formula, symmetry, system, functional, remark, result, expt.
KNiAl2(PO4)3·2H2O, C2/c, -, r²SCAN+U, -, G-modulus 40.6 GPa; elastic modulus 105 GPa; Poisson ratio (ν) 0.29; mass density 2.88 g/cc; bulk modulus (K) 83.5 GPa; elastic anisotropy index Aᵁ 0.60, "KNi(H2O)2Al2(PO4)3 (monoclinic): density = 2.865 g/cm³ (single crystal, calculated from X-ray cell)"
C7H15NO5, P21, -, r²SCAN+rVV10, -, volume per atom 7.2 Å³ per atom, -
BaGa2GeSe6, P1, -, r²SCAN+rVV10 and r²SCAN, signs depend on the cell's orientation, piezoelectric strain constant d11 -3.5 pC/N; piezoelectric strain constant d12 1.8 pC/N; piezoelectric strain constant d13 2.8 pC/N; piezoelectric strain constant d14 -2.0 pC/N; piezoelectric strain constant d15 -35.0 pC/N; piezoelectric strain constant d16 5.8 pC/N, -
O6PbTi2, C2/m, -, DFT-HSE06, -, computed minimum direct energy gap 2.54 eV, -
MoPdAu, I4mm, -, DFT-r2SCAN, -, L* 80; colour parameter a* 8; CIE b* 1; chroma (C*ab) 8, -
BaBr6HgNp, P312, -, r²SCAN+rVV10 shifted to the HSE06 gap, -, long-wavelength refractive index 2.03; electronic part of the relative permittivity (εel) 4.12; refractive index at a wavelength of 589 nm 1.85; optical birefringence (λ → ∞) 0.023; 589 nm birefringence 0.031; threshold energy for direct absorption of 1 per micrometer 1.29 eV, -
Ba2NiO6Ru, R-3m, -, r²SCAN+U, -, mean Bader charge on barium atoms 1.62 e; mean Bader charge on nickel atoms 1.35 e; mean Bader charge on ruthenium atoms 2.17 e; mean Bader charge on oxygen atoms -1.13 e, -
ScHfAu2Ga2, P-6m2, -, DFT-r2SCAN, -, reflectance at a wavelength of 450 nm 45 %; reflectance at a wavelength of 550 nm 53 %; reflectance at a wavelength of 633 nm 55 %; reflectance at a wavelength of 650 nm 56 %, -
CaCl2Hg, R-3m, -, r²SCAN+rVV10 shifted to the HSE06 gap, -, threshold energy for direct absorption of 1 per micrometer 3.87 eV; computed absorption onset relative to the band gap 0.33 eV; threshold energy for direct absorption of 10 per micrometer 3.87 eV; optical absorption coefficient for vertical transitions at a wavelength of 589 nm 0.00 per μm; ideal solar cell efficiency for a 0.5 μm thick absorber with direct absorption only 0.1 %, -
C19H13ClN2O2, P-1, -, r²SCAN+rVV10, -, minimum carbon–hydrogen bond distance d_min 1.08 Å; minimum carbon–oxygen bond distance d_min 1.21 Å; N–N nearest-neighbor distance 1.36 Å; C–C nearest-neighbor distance 1.37 Å; minimum carbon–chlorine bond distance d_min 1.75 Å, -
AgAsKRb, P21/m, -, DFT-r2SCAN, -, "length of lattice vector a 6.352 Å; unit-cell parameter b 6.092 Å; c 6.690 Å; mass density 4.068 g/cc; mean nearest-neighbor separation 3.002 Å; ∠(a, c) of the conventional cell 104.3 °", -
GaMoNi14, P4/mmm, "neutral point defect H(i), periodic cell with 32 atoms", DFT-r2SCAN, -, maximum displacement of a host atom from its unrelaxed position 0.036 Å, -
Se5Sn3, C2/m, -, r²SCAN+rVV10, -, mass density 5.82 g/cc; decomposition energy ΔEd (compound minus competing phases) 17 meV atom⁻¹; cohesive energy (E_coh) 3.42 eV/atom; density of states at the Fermi level 0.05 per eV per atom, -
LaPt4Zn, F-43m, -, DFT-PBEsol, -, volume per atom 18.0 Å³ per atom, -
clinoenstatite (MgSiO3), P21/c, interstitial H, DFT-HSE06, -, (+1/-1) CTL above the VBM 4.64 eV; (+1/-1) CTL below the CBM 2.10 eV, -
Ba2Pd6PtSb, C2/m, 121Sb Mössbauer spectrum, DFT-r2SCAN, -, Sb IS vs. InSb 1.77 mm/s; signed quadrupole coupling constant (QCC) of Sb 6.50 mm/s; EFG Vzz (Sb) -14.8 ×10²¹ V/m²; asymmetry parameter η of the Sb EFG tensor 0.42, -
O6ScY3, Ia-3, point defect Ni(Sc), r²SCAN with HSE06 band edges, -, number of unpaired electrons (q = +1) 0.00; number of unpaired electrons (q = 0) 1; number of unpaired electrons (q = -1) 2; number of unpaired electrons (q = -2) 1; number of unpaired electrons (q = -3) 0.00, -
Cr2Pt9Ge, P4/mmm, -, DFT-r2SCAN, -, "3d-projected electron count per Cr site in the occupied bands 4.9; chromium 3d band centre (filled states only, Fermi level at zero) -2.12 eV; 5d-projected electron count per Pt site in the occupied bands 9.0; platinum 5d band centre (filled states only, Fermi level at zero) -3.65 eV; 4s-projected electron count per Ge site in the occupied bands 1.6; germanium 4s band centre (filled states only, Fermi level at zero) -9.11 eV", -
Cu2Mg8Rh, C2/m, -, DFT-r2SCAN, -, L* 87; colour parameter a* -2; CIE b* -1; chroma (C*ab) 2, -
BiS3Sb, Pnma, -, r²SCAN with spin–orbit coupling, -, SOC-induced valence-band spin splitting 0.00 meV; linear-in-k valence-band spin-splitting parameter 0.00 eV Å; CB spin splitting 0.00 meV; conduction-band spin-splitting constant α 0.00 eV Å, -
CeLi4S8Y3, R-3m, -, DFT-r2SCAN, -, 5d-projected electron count per Ce site in the occupied bands 1.8; 4f-projected electron count per Ce site in the occupied bands 1.2; normalized first moment of the occupied Ce 4f projected density of states about the VBM -0.34 eV; 4d-projected electron count per Y site in the occupied bands 1.8; 3p-projected electron count per S site in the occupied bands 4.9; normalized first moment of the occupied S 3p projected density of states about the VBM -3.55 eV, -
Ni2P, P-62m, -, DFT-r2SCAN, -, bulk modulus 209 GPa, -
N6TiW5, P-6m2, -, DFT-PBEsol, -, 300 K lattice-scattering resistivity in the basal plane 47.92 uOhm cm; c-axis electron-phonon resistivity at room temperature 191.8 uOhm cm; e-ph coupling constant 1.292; electron mean free path (EMFP) at room temperature 1.822 nm, -
Ti6C, P-31m, on the lattice of Hf6C, DFT-HSE06, -, electronic DOS in a window of about ±0.2 eV centered on the Fermi energy 0.323 states/eV per atom, -
Bi2S2Te, R3m, -, DFT-r2SCAN, -, no 4.160; refractive index nc (E ∥ c) 3.221, -
I4LaSr, C2/c, -, r²SCAN+rVV10, -, wavelength of the reflectance dip 480 nm; reflectance at the dip 11 %, -
N2PS3Sc6, C2/m, -, DFT-r2SCAN, -, bulk modulus 123 GPa, -
V4Mn, I4/m, -, HISS, without LO-TO splitting, top zone-centre optical mode 357 cm-1, -
MgCdZn2O4, R3m, +1% uniaxial strain along [0001], mBJ, -, computed min. direct gap 1.923 eV, -
Ag2ScAsSe4, Imma, -, DFT-r2SCAN, -, single-crystal elastic constant C11 103 GPa; single-crystal elastic constant C12 58.5 GPa; single-crystal elastic constant C13 52.2 GPa; single-crystal elastic constant C22 108 GPa; single-crystal elastic constant C23 49.1 GPa; single-crystal elastic constant C33 106 GPa, -
Cu2ZrF8, I222, "(013) surface, ending in F over F and F", DFT-r2SCAN, -, outward relaxation of surface F atoms relative to the slab center -0.42 Å, -
BiF8Ta, P21/m, -, r²SCAN+rVV10, -, 6s-projected electron count per Bi site in the occupied bands 1.9; normalized first moment of the occupied Bi 6s projected density of states about the VBM -6.73 eV; 6p-projected electron count per Bi site in the occupied bands 0.9; normalized first moment of the occupied Bi 6p projected density of states about the VBM -3.74 eV; 5d-projected electron count per Ta site in the occupied bands 2.0; normalized first moment of the occupied Ta 5d projected density of states about the VBM -4.54 eV, -